crystal  symmetry  theory  remark  result
K3Na3BiSb  Cm  DFT-r2SCAN  doubtful: it includes the strain energy of another functional's geometry  formation energy referenced to the P3m1 phases of K3Na3Bi2 and K3Na3Sb2 0.709 meV/atom
Mn3Pt12Ga  Im-3m  DFT-r2SCAN  -  largest atom-resolved magnetic moment 4.08 μB; magnetic polarization J 0.68 T; magnitude of the spin polarization at the Fermi level 17 %; magnetic energy difference ΔE = E_other − EFM (lowest-energy other order) 22 meV per magnetic atom
Zn2VO4  Imma  r2SCAN+U  -  second-order elastic constant C44 86.1 GPa; second-order elastic constant C55 83.1 GPa; second-order elastic constant C66 41.9 GPa
La4AgZn  P4/mmm  DFT-r2SCAN  -  bare intraband plasma frequency ħω_p 3.66 eV; minimum unscreened plasma energy over polarizations 2.84 eV; lowest plasmon excitation energy 11.00 eV; Q_LSP (−ε′/ε″) at 633 nm 0.31; percentage of solar radiation absorbed by an opaque slab 37 %; fraction of daylight transmitted by a 10-nm-thick film 24 %